With PBEsol, we obtain for CsVS2 (space group C2/c) a cell volume V of 461.8 Å³ and a number of atoms in the cell of 16.

With r2SCAN, we obtain for Nb3C (space group Pmn21) a unit cell volume (80 atoms) of 1208 Å³.

Calculations on In<sub>2</sub>B<sub>3</sub>As<sub>2</sub>Sb<sub>3</sub> (space group R3m) with r2SCAN+SOC yield a unit cell volume (hexagonal axes, Z = 3) of 659.1 Å³ and a volume per atom of 21.97 Å³.

Calculations on VTl<sub>3</sub>SeS<sub>3</sub> (space group R3m) with HSE06 yield a cell volume (hexagonal axes) of 684.8 Å³, a number of atoms in the cell of 24 and a volume per atom of 28.53 Å³.

With PBEsol, we obtain for RuW<sub>3</sub>CN<sub>3</sub> (space group P3m1) a unit cell volume (Z = 1) of 80.73 Å³.

Calculations on PdNiMnO<sub>6</sub> (space group P312) with SCAN+rVV10 yield a conventional cell volume of 93.58 Å³ and a number of formula units Z of 1.

Calculations on Zr<sub>2</sub>TeSe (space group Amm2) with PBEsol yield a cell volume of 169.5 Å³ and a number of formula units Z of 2.

With r2SCAN+rVV10, we obtain for AgS<sub>2</sub> (space group Pnnm) a cell volume of 118.6 Å³ and a number of atoms in the cell of 6.

With r2SCAN, we obtain for AlZn<sub>2</sub>CuPo<sub>4</sub> (space group Pmn2<sub>1</sub>) a unit-cell volume (Z = 2) of 498.1 Å³.

Calculations on MoPbO2 (space group P3m1) with r2SCAN+rVV10 yield a unit cell volume (Z = 1) of 57.07 Å³.

With r2SCAN, we obtain for V2RuAg (space group Cmmm) a volume of the conventional unit cell of 346.8 Å³ and a number of atoms in the cell of 24.

Calculations on CuO (space group P42/mmc) with r2SCAN yield a volume of the conventional unit cell (Z = 2) of 42.93 Å³.